Calculated properties

| Crystal | Space group | Functional | Result |
|---|---|---|---|
| Pb₂Ba₂SbSe₂Br | I4/mmm | optB88-vdW | unit cell volume (Z = 2) 595.0 Å³; volume per atom 37.19 Å³ |
| tantalum titanium chromium phosphide Ta₂TiCr₃P₃ | Amm2 | r2SCAN | unit cell volume (18 atoms) 233.4 Å³ |